orthorhombic CoIO8Sc2 (space group No. 65) / r²SCAN / quadrupole coupling size (Sc) 13.8 MHz / highest NQR line (Sc) 2.80 MHz / field gradient Vzz (I) 2.02 ×10²¹ V/m² / field gradient's asymmetry (I) 0.60 / quadrupole coupling size (I) 33.7 MHz / highest NQR line (I) 9.52 MHz
triclinic C17H16ClNO2 (space group No. 2) / r2SCAN+rVV10 / quadrupole coupling size (Cl) 69.0 MHz / highest NQR line (Cl) 34.6 MHz
orthorhombic CaNa2O9P2V (space group No. 62) / r2SCAN+U / quadrupole coupling size (Ca) 3.37 MHz / highest NQR line (Ca) 0.691 MHz / field gradient Vzz (V) -3.23 ×10²¹ V/m² / field gradient's asymmetry (V) 0.38 / quadrupole coupling size (V) 4.06 MHz / highest NQR line (V) 0.858 MHz
orthorhombic ClCrGd8Te13 (space group No. 36) / r2SCAN+rVV10 / quadrupole coupling size (Cl) 6.47 MHz / highest NQR line (Cl) 3.63 MHz
tetragonal AsLaS (space group No. 139) / r²SCAN / quadrupole coupling size (As) 275 MHz / highest NQR line (As) 138 MHz / field gradient Vzz (S) -1.67 ×10²¹ V/m² / field gradient's asymmetry (S) 0.00 / quadrupole coupling size (S) 2.81 MHz / highest NQR line (S) 1.40 MHz
hexagonal AlInSe3 (space group No. 169) / r2SCAN+rVV10 / quadrupole coupling size (Al) 3.40 MHz / highest NQR line (Al) 0.906 MHz
monoclinic HInSe2 (space group No. 9) / r2SCAN+rVV10 / quadrupole coupling size (H) 0.106 MHz / highest NQR line (H) 0.083 MHz
ScZr2Co3 (space group P4/mmm) / r²SCAN / quadrupole coupling size (Zr) 1.87 MHz / highest NQR line (Zr) 0.562 MHz